Simulation summary

r2SCAN+U gives RbPu(AsO4)2 (C2/m) a sizes of spin moments (with spin-orbit coupling, Pu) of 2.63 μB and a net spin moment (with spin-orbit coupling) of 2.85 μB per formula unit. r2SCAN+rVV10 predicts that PaScTl$_2$Te$_4$ (P2/m) has a sizes of spin moments (with spin-orbit coupling, Sc) of 0.21 μB, a sizes of spin moments (with spin-orbit coupling, Pa) of 1.20 μB and a net spin moment (with spin-orbit coupling) of 1.90 μB per formula unit. DFT (r2SCAN) gives SnCo$_2$Sc$_2$ (Immm) a sizes of spin moments (with spin-orbit coupling, Sc) of 0.31 μB, a sizes of spin moments (with spin-orbit coupling, Co) of 1.24 μB and a net spin moment (with spin-orbit coupling) of 1.14 μB per formula unit. r2SCAN+rVV10 predicts that CeTl$_3$Se$_3$ (P2$_1$/m) has a sizes of spin moments (with spin-orbit coupling, Ce) of 0.98 μB. DFT (r2SCAN) gives MnTaY$_2$Si$_2$ (P$\bar{4}$m2) a sizes of spin moments (with spin-orbit coupling, Ta) of 0.33 μB, a sizes of spin moments (with spin-orbit coupling, Mn) of 3.17 μB and a net spin moment (with spin-orbit coupling) of 3.30 μB per formula unit. DFT (r2SCAN) predicts that HgCeSbO (P4/nmm) has a sizes of spin moments (with spin-orbit coupling, Ce) of 0.92 μB and a net spin moment (with spin-orbit coupling) of 0.99 μB per formula unit. r2SCAN+U gives Ni2MnSbO6 (P1) a sizes of spin moments (with spin-orbit coupling, Ni) of 1.67 μB, a sizes of spin moments (with spin-orbit coupling, Mn) of 3.37 μB and a net spin moment (with spin-orbit coupling) of 4.00 μB per formula unit. DFT (r2SCAN) gives Pu2N2Te (I4/mmm) a sizes of spin moments (with spin-orbit coupling, Pu) of 3.52 μB, a sizes of spin moments (with spin-orbit coupling, N) of 0.25 μB, a sizes of spin moments (with spin-orbit coupling, Te) of 0.14 μB and a net spin moment (with spin-orbit coupling) of 7.71 μB per formula unit. r2SCAN+U+rVV10 gives Pb3MnCl8 (C222) a sizes of spin moments (with spin-orbit coupling, Mn) of 4.50 μB and a net spin moment (with spin-orbit coupling) of 5.00 μB per formula unit. r2SCAN+rVV10 predicts that NpNaKCl$_6$ (P$\bar{3}$1c) has a sizes of spin moments (with spin-orbit coupling, Np) of 2.72 μB and a net spin moment (with spin-orbit coupling) of 2.87 μB per formula unit. DFT (r2SCAN) gives IrRbIO$_6$ (P312) a sizes of spin moments (with spin-orbit coupling, Ir) of 0.41 μB and a net spin moment (with spin-orbit coupling) of 0.94 μB per formula unit. DFT (r2SCAN) predicts that Pu$_2$Si$_2$O$_7$ (C2/m) has a sizes of spin moments (with spin-orbit coupling, Pu) of 4.26 μB. r2SCAN+rVV10 gives K3Np2HfS6 (C2/m) a sizes of spin moments (with spin-orbit coupling, Np) of 3.45 μB.